Computed values

With r2SCAN+D3(BJ), we obtain for 1T-TiS2 in P-3m1 a cell volume of 57.16 Å³, a number of atoms in the cell of 3 and a volume per atom of 19.05 Å³. Calculations on rhombohedral magnesia in R3m with GGA-PBEsol yield a cell volume (hexagonal axes) of 286.8 Å³ and a number of atoms in the cell of 24. Calculations on rhombohedral La₂MgGeO₆ in R3̄ with PET-OMAD-S (machine-learned potential) yield a cell volume (hexagonal axes) of 357.8 Å³ and a number of atoms in the cell of 30. With r²SCAN, we obtain for Hf3In2Al in P4/mmm a cell volume of 122.4 Å³ and a number of atoms in the cell of 6. With GGA-PBEsol, we obtain for Mg3ZnAl2P2N8 in P1 a cell volume of 170.8 Å³ and a number of formula units Z of 1. Calculations on trigonal BeZn₇Se₇Te in P3m1 with r²SCAN yield a cell volume (Z = 1) of 364.4 Å³ and a volume per atom of 22.78 Å³. Calculations on hexagonal indium selenobromide in P6₃mc with rev-vdW-DF2 yield a cell volume of 171.4 Å³ and a number of atoms in the cell of 6. Calculations on rhombohedral WTiS₃Se in R3m with r2SCAN+D3(BJ) yield a cell volume (hexagonal axes, 18 atoms) of 342.7 Å³. With r²SCAN, we obtain for orthorhombic Ru₂Dy₅Te₂ in Cmcm a cell volume of 925.9 Å³ and a number of formula units Z of 4. With GGA-PBE, we obtain for monoclinic Zn₄TeSSe₂ in Cm a cell volume of 394.7 Å³, a number of atoms in the cell of 16 and a volume per atom of 24.67 Å³. With SevenNet-0 (machine-learned potential), we obtain for tetragonal Ir₃Ti₂Ca in P4/mmm a cell volume of 101.6 Å³ and a number of atoms in the cell of 6. Calculations on tetragonal Mo₄B in P4̄m2 with r²SCAN yield a cell volume (Z = 16) of 1080 Å³. Calculations on tetragonal AlCuCo in I4mm with BEEF-vdW yield a cell volume of 72.60 Å³ and a number of formula units Z of 2. Calculations on orthorhombic Sc₄CSeS₂ in Cmmm with GGA-PBEsol yield a cell volume of 263.8 Å³ and a number of atoms in the cell of 16. Calculations on orthorhombic NbPS in Immm with GGA-PBEsol yield a cell volume (Z = 4) of 189.0 Å³. With HISS, we obtain for orthorhombic Sn₂GeSi₅ in Pmm2 a cell volume of 186.8 Å³ and a number of formula units Z of 1. Calculations on tetragonal GaIn₄RhU in P4/mmm with r²SCAN yield a cell volume (Z = 1) of 155.3 Å³. With PET-OMat-S (machine-learned potential), we obtain for Gd2S3 in Pnma a cell volume of 445.4 Å³ and a number of atoms in the cell of 20. Calculations on orthorhombic Ir₂RuW in Amm2 with HSE03+SOC yield a cell volume (16 atoms) of 225.8 Å³. Calculations on RuC2 in Immm with TM yield a cell volume of 54.48 Å³ and a number of atoms in the cell of 6. With OFR2, we obtain for rhombohedral aluminium sulphide in R3̄c a cell volume (hexagonal axes) of 512.4 Å³ and a number of formula units Z of 6. With MACE-MPA-0 (machine-learned potential), we obtain for YAl3N4 in Cmmm a cell volume of 162.2 Å³ and a number of formula units Z of 2. With r²SCAN, we obtain for Zn3MoN4 in Pm a cell volume of 99.53 Å³ and a number of atoms in the cell of 8. Calculations on rhombohedral HfMgAs₂ in R3̄m with PET-OMat-S (machine-learned potential) yield a cell volume (hexagonal axes) of 250.1 Å³ and a number of formula units Z of 3.